compound & symmetry & theory & cell volume [Å³] & number of atoms in the cell \\
\hline
SbOCl & C2/m, monoclinic & r2SCAN+rVV10 & 522.2 & 24 \\